Simulation summary

## Y2CrVO8 (F222)
r2SCAN+U results
electron mass (along a): 2.0 m_e
electron mass (along c): 2.5 m_e
electron mass (along b): 5.4 m_e

## K4CrO4(NO3)2 (P21/c)
r2SCAN shifted to the HSE06 gap results
refractive index at long wavelengths: 1.68
electronic permittivity: 2.81
refractive index at 589 nm: 1.71
birefringence at long wavelengths: 0.067
birefringence at 589 nm: 0.071
Abbe number: 28

## 1L-MgBr2/1L-HfSe2
r2SCAN+rVV10 results
binding energy: 10.8 meV/Å²
spacing: 3.59 Å
interface dipole: -0.0764 eV

## Mg8RhIn2 (Immm)
r2SCAN meta-GGA results
interband ε2 (0.5 eV): 77
interband ε2 (0.75 eV): 36
interband ε2 (1 eV): 22
interband ε2 (1.25 eV): 21
interband ε2 (1.5 eV): 33
interband ε2 (2 eV): 31

## Ba2MgSnS5 (Cmc21)
r2SCAN+rVV10 and r2SCAN results
largest shear thickness coupling k2: 8.0 %
largest clamped film e31f: 0.56 C/m²
largest harvesting figure: 2.6 GPa

## BC2N (R3m)
G₀W₀@r2SCAN results
computed least direct gap by G0W0 with spin-orbit coupling: 7.80 eV
computed excess of the least direct gap over the band gap by G0W0 with spin-orbit coupling: 2.20 eV

## BiNiNbO5 (P-1)
r2SCAN+U results
remark: Some of its fitted couplings may be false, so none of these values can be relied on
Neel temperature: 4.8 K
mean field temperature: 10 K
Curie Weiss temperature: 0.46 K
magnon bandwidth: 3.9 meV
fastest magnon speed: 0.80 km/s
slowest magnon speed: 0.35 km/s

## Cs2RbAsF6 (Fm-3m), -1.2% biaxial strain in the (110) plane
r2SCAN meta-GGA results
computed band gap: 4.87 eV

## BaHfSe3 (C2/c)
r2SCAN with spin–orbit coupling results
valence spin splitting: 0.00 meV
valence spin splitting coefficient α: 0.00 eV Å
conduction spin splitting: 0.00 meV
conduction spin splitting coefficient α: 0.00 eV Å

## MgTa2N4 (Cmcm)
r2SCAN meta-GGA results
remark: without LO-TO splitting
top optical phonon: 869 cm-1

## Y3Zr2Sb3 (P63/mcm)
r2SCAN+rVV10 results
states at Fermi level with spin-orbit coupling: 0.52 per eV per atom

## Cr1.5Nb1.5B4 (Immm), random-alloy phase
r2SCAN meta-GGA results
energy of formation: -0.53 eV/atom

## TiNH (F-43m)
r2SCAN meta-GGA results
computed smallest direct gap: 0.805 eV

## BaInF5 (P21/c)
r2SCAN meta-GGA results
energy above hull: 21 meV/atom
cohesive energy: 4.69 eV/atom
density: 5.07 g/cm³

## CoO2 (Pa-3), double counting: following, kelvin: 600
PBEsol+DMFT at 600 K, paramagnetic results
gap of the paramagnet by DMFT: 3.8 eV
paramagnet's largest lasting local moment along one axis by DMFT: 2.90 μB
largest instantaneous local moment along one axis by DMFT: 2.90 μB

## Bi2MgS4 (Fd-3m)
r2SCAN+rVV10 results
field gradient's asymmetry (S): 0.00
quadrupole coupling size (S): 3.55 MHz
highest NQR line (S): 1.78 MHz